Calculated properties

DD-RSH-CAM gives Ga-site Ta (Ta_Ga) in zinc-blende gallium(III) arsenide a zero phonon line (electron capture at charge +1) of 0.91 eV, a relaxation energy (electron capture at charge +1) of 0.12 eV, a mean phonon energy (electron capture at charge +1) of 27 meV, a lower bound on the Huang Rhys factor (electron capture at charge +1) of 4.4, a classical barrier to nonradiative capture (electron capture at charge +1) of 1.35 eV and an emission peak if radiative (electron capture at charge +1) of 0.80 eV.
HSE06 with r2SCAN's spin-orbit shift predicts that monolayer CF stacked on monolayer GaSe has a calculated lower sheet's gap of 2.98 eV and a calculated upper sheet's gap of 4.91 eV.
DFT (r2SCAN) predicts that trigonal Mn2Ga2Si (space group P-3m1) has a states at the Fermi level of 0.42 per eV per atom.
DFT (r2SCAN) gives orthorhombic Ca2VO3 (space group Immm) (-1.6% uniaxial strain along [010]) a volume of 12.1 Å³/atom.
DFT (r2SCAN) gives triclinic KFeNpN3 (space group P-1) an electron density of states mass of 3.1 m_e, an effective density of conduction states at 300 K of 1.3e+20 per cm³, a distance to the next conduction band of its spin of 0.72 eV, a hole mass of 23 m_e, a hole density of states mass of 15 m_e and an effective density of valence states at 300 K of 1.5e+21 per cm³.
hybrid DFT (HSE06) gives Au on Hf's site in amorphous HfO2 (remark: this method missed its lab check; a learned potential made the glass) a standard deviation over sites of the vertical level above valence band (charge 0 to -1) of 0.53 eV, a standard deviation over sites of the vertical level above valence band (charge -1 to -2) of 0.30 eV, a standard deviation over sites of the vertical level above valence band (charge -2 to -1) of 0.43 eV, a standard deviation over sites of the vertical level above valence band (charge -2 to -3) of 0.47 eV and a standard deviation over sites of the vertical level above valence band (charge -3 to -2) of 0.39 eV.
r2SCAN+rVV10 with HSE06 band edges predicts that the chalcopyrite MgGeP2(100)/TiO2(112) [I41/amd] heterojunction has a valence offset (film less substrate) of 2.88 eV and a conduction offset (film less substrate) of 1.37 eV.
r2SCAN+U+rVV10 gives RbTlCuCl4 (space group P21/m) a largest spin moment within a sphere of 0.59 μB.
r2SCAN shifted to the HSE06 gap gives Ag5Bi2F12 (space group C2/m) a refractive index at long wavelengths of 2.27, an electronic permittivity of 5.15, a birefringence at long wavelengths of 0.666, a birefringence at 589 nm of 1.269 and an onset of direct absorption at 1 per μm of 1.42 eV.
DFT (r2SCAN) predicts that tetragonal Fe2MnSn (space group I4mm) has an interband ε2 (0.5 eV) of 73, an interband ε2 (0.75 eV) of 47, an interband ε2 (1 eV) of 39, an interband ε2 (1.25 eV) of 26, an interband ε2 (1.5 eV) of 23 and an interband ε2 (2 eV) of 23.
DFT (r2SCAN) predicts that orthorhombic IrAl3 (space group Cmcm) has a unscreened plasma energy of free electrons of 3.97 eV, a least unscreened plasma energy over polarisations of 2.86 eV, a lowest plasmon of 19.75 eV, a sunlight absorbed by an opaque piece of 49 %, a daylight through a 10 nm film of 19 % and a width of hyperbolic range of 0.00 eV.
DFT (r2SCAN) gives rhombohedral Th3PN3 (space group R-3) a bulk over shear modulus of 2.10, a longitudinal sound speed of 4.53 km/s, a transverse sound speed of 2.45 km/s, a mean sound speed of 2.73 km/s, a Debye temperature of 294 K and a minimum lattice thermal conductivity of 0.69 W/(m K).
DFT (r2SCAN) gives filled beta-Mn-type Mo3Pd2N a rms displacement along one axis at 0 K (Mo) of 0.033 Å, a rms displacement along one axis at 0 K (Pd) of 0.032 Å and a rms displacement along one axis at 0 K (N) of 0.052 Å.
DFT (r2SCAN) gives the (001) face of orthorhombic Mn2Ni3Pt3 (space group Pmmm) (outermost layer MnPt, subsurface 2 Ni) a work function of 4.86 eV.
DFT (r2SCAN) gives tetragonal Pd12Pt3Cu (space group P4/mmm) a sizes of spin moments (with spin-orbit coupling, Pd) of 0.25 μB, a sizes of spin moments (with spin-orbit coupling, Pt) of 0.26 μB and a net spin moment (with spin-orbit coupling) of 3.71 μB per formula unit.
DFT (r2SCAN) predicts that CaPd3Sn2 (space group P6/mmm) has a formation energy of -0.65 eV/atom.
r2SCAN + spin-orbit coupling predicts that electrons in Mg3Nb2O8 (space group C2/m) has a highest power factor over relaxation time (300 K) of 11 ×10¹⁰ W/(m K² s), a highest power factor over relaxation time (600 K) of 15 ×10¹⁰ W/(m K² s) and a highest power factor over relaxation time (900 K) of 16 ×10¹⁰ W/(m K² s).
DFT (r2SCAN) gives monoclinic AgAu4In (space group C2/m) a field gradient Vzz (Ag) of 3.26 ×10²¹ V/m², a field gradient's asymmetry (Ag) of 0.27, a field gradient Vzz (In) of -0.87 ×10²¹ V/m², a quadrupole coupling size (In) of 16.3 MHz and a highest NQR line (In) of 2.71 MHz.
r2SCAN+rVV10 gives monoclinic ThBr3Cl (space group C2/m) a calculated least direct gap with spin-orbit coupling of 3.51 eV.
DFT (r2SCAN) gives orthorhombic Au2InSb (space group Amm2) a resistivity times mean free path along worst axis of 13.7 ×10⁻¹⁶ Ω m².
DFT (r2SCAN) gives rhombohedral SrMg2Cu2Sn2 (space group R-3m) a field gradient Vzz (Sr) of -0.38 ×10²¹ V/m², a field gradient's asymmetry (Sr) of 0.00, a quadrupole coupling size (Sr) of 2.81 MHz, a highest NQR line (Sr) of 0.468 MHz, a field gradient Vzz (Mg) of 0.57 ×10²¹ V/m² and a field gradient's asymmetry (Mg) of 0.00.
DFT (r2SCAN) predicts that hexagonal Ti4Ga3 (space group P6/mmm) has an absorption of a small sphere in water (400 to 700 nm) of 16 μm²/μm³ and an absorption of a small sphere in water (700 to 1350 nm) of 4.9 μm²/μm³.
HSE06 + spin-orbit coupling gives mobile holes (h⁺) in tetragonal dodecacalcium hepta-aluminate (space group I-4) (remark: The holes are so heavy that they may hop rather than move in bands, which the calculation assumes) a Seebeck coefficient at 600 K (doping 1e+18 per cm³) of 728 μV/K, a Seebeck coefficient at 600 K (doping 1e+19 per cm³) of 530 μV/K and a Seebeck coefficient at 600 K (doping 1e+20 per cm³) of 330 μV/K.
r2SCAN+rVV10 shifted to the HSE06 gap gives triclinic C24H20N4O4 (space group P-1) a refractive index at long wavelengths of 1.86, an electronic permittivity of 3.46, a refractive index at 589 nm of 1.95, a birefringence at long wavelengths of 0.547, a birefringence at 589 nm of 0.670 and a Abbe number of 11.